crystal & symmetry & theory & result \\
\hline
cubic LaCu$_{7}$O$_{12}$ (lanthanum copper oxide) & Im$\bar{3}$, #204 & r²SCAN+U & volume of the conventional unit cell (Z = 2) 389.2 Å³ \\
monoclinic intermetallic Sr$_{2}$CuSn$_{3}$ & Cm, #8 & r2SCAN & cell volume (Z = 2) 334.0 Å³ \\
cubic O$_{4}$SiSn & F$\bar{4}$3m, #216 & rigid-ion Morse (force field) & volume of the conventional unit cell 540.8 Å³; number of atoms in the cell 24 \\
cubic RbNaTe (rubidium sodium telluride) & F$\bar{4}$3m, #216 & SevenNet-0+D3(BJ) (machine-learned potential) & unit cell volume (Z = 4) 496.4 Å³ \\
orthorhombic HfZrTi$_{2}$O$_{8}$ (hafnium zirconium titanium oxide) & C222, #21 & PBE & cell volume V 313.5 Å³; number of atoms in the cell 24 \\
rhombohedral In$_{4}$SSe$_{3}$ & R3m, #160 & PBEsol+D3 & cell volume (hexagonal axes) 672.8 Å³; number of formula units Z 3; volume per atom 28.03 Å³ \\
rhombohedral VReO$_{6}$ (vanadium rhenium oxide) & R3, #146 & r2SCAN & cell volume V (hexagonal axes) 292.3 Å³; number of formula units Z 3 \\
BaYbPBr & R3m & PBE & conventional cell volume (hexagonal axes, 12 atoms) 385.7 Å³ \\
CaCd2SSe2 & Imm2 & HISS+SOC & unit-cell volume (Z = 2) 351.9 Å³ \\
rhombohedral lanthanum yttrium oxide (LaYO$_{3}$) & R3c, #161 & PBEsol & volume of the conventional unit cell (hexagonal axes) 462.1 Å³; number of formula units Z 6; volume per atom 15.40 Å³ \\
monoclinic zirconium tetrafluoride (ZrF$_{4}$) & P2/c, #13 & SevenNet-l3i5+D3(BJ) (machine-learned potential) & unit cell volume 125.4 Å³; number of atoms in the cell 10 \\
rock-salt zinc oxide & Fm$\bar{3}$m, #225 & rev-vdW-DF2 & volume of the unit cell 79.92 Å³; number of formula units Z 4 \\
monoclinic Br$_{3}$IO$_{4}$Sc$_{4}$ & Cm, #8 & MACE-MPA-0+D3(BJ) (machine-learned potential) & unit cell volume 489.0 Å³; number of formula units Z 2; volume per atom 20.38 Å³ \\
Cr4Si3F24 & R-3 & r²SCAN+U & unit cell volume (hexagonal axes) 1048 Å³; number of atoms in the cell 93 \\
rhombohedral Cl$_{3}$Cs$_{2}$HfI$_{3}$ & R3m, #160 & PBEsol & conventional cell volume (hexagonal axes, 27 atoms) 1034 Å³; volume per atom 38.29 Å³ \\
monoclinic Al$_{2}$Cu$_{2}$SSe$_{3}$ & C2, #5 & HSE06 & conventional cell volume 337.0 Å³; number of formula units Z 2 \\